Computed values

According to DFT-r2SCAN, LaGaO3 in I4/mcm has a total magnetic moment per atom of 0.0 μB/atom. At the DFT-PBE level, Y2MgB6 in R-3m shows a V/N of 11 A^3/atom. At the r²SCAN+rVV10 level, the (001) facet of NbSe2Cl2 in P-1 shows a semilocal ionisation potential IP = E_vac − E_V of 5.38 eV and a surface electron affinity (semilocal DFT) of 4.20 eV. According to r²SCAN with independent particles and HSE06's gap, where absorption reaches 1 per μm, Sc4(SO3)(SO4)5 in P1 (gap: HSE06, wavelength: 589, thickness: 500) has an absorption onset (α = 1 μm⁻¹) of 5.34 eV. According to DFT-r2SCAN, Na2CrMn3As3 in C2/c has a density ρ of 4.59 g/cm3 and an atomization energy per atom of 3.19 eV per atom. According to PBE0, LiBiZr2Se6 in Pmm2 has a theoretical band gap E_g of 1.7 eV. At the revPBE level, the (110) surface of ZrTi2N2O in I4mm (6.6 Å film) shows a WF of 2.0 eV. According to r²SCAN+rVV10, Ba2Fe2O5 in Pmna has a V/N of 14 A^3/atom. At the r²SCAN+rVV10 level, LiY3SiSe6S in P63 shows an e_33,max of 1.90 C/m², a largest d_33 over all crystal orientations of 102.7 pC/N, a g_33,max of 254.7 mV m/N, a largest shear component of the piezoelectric tensor d_ij of 114.6 pC/N, a hydrostatic charge constant (d_h) of 13.8 pC/N and a max. k_t² of 25.1 %. According to DFT-HSE06, Y2HfO5 in Cmcm has an ε(0) of 11. According to DFT-r2SCAN, Ti2WAl in Fm-3m has a total magnetic moment per atom of 0.0 μB/atom. At the r²SCAN+rVV10 level, RhTeCl in C2/m shows a density ρ of 6.33 g/cm3, an E_hull (compound itself excluded from the hull) of -40 meV atom⁻¹ and an atomization energy per atom of 3.92 eV per atom. According to spin-polarised G0W0 from HSE06 (with PBE+U's spin-orbit coupling added), NiF3 in R-3 (start: HSE06) has a QP band gap E_g (G0W0/HSE06, with SOC) of 3.12 eV, an energy separation between spin-up and spin-down conduction band minima from one-shot GW on HSE06 with spin-orbit interaction of 0.07 eV and a HSE06+G0W0+SOC energy of the lowest empty d level relative to the conduction band minimum of 0.00 eV. At the DFT-r2SCAN level, AlTaO4 in I41md shows an electron effective mass for density of states calculations of 1.59 mₑ, an electron effective mass in the lightest direction of 0.72 mₑ, a m*_e along the heaviest axis of 2.45 mₑ, an energy of the next band above the CBM at the same k-point, relative to the CBM of 0.76 eV, a valence-band DOS effective mass of 1.80 mₑ and an effective hole mass m_h* along the direction of smallest mass of 1.65 mₑ. At the DFT-r2SCAN level, TaWMo2 in P2/m shows a V/N of 16 A^3/atom. According to DFT-r2SCAN, KGdAg4 in F-43m has a V/N of 23 A^3/atom.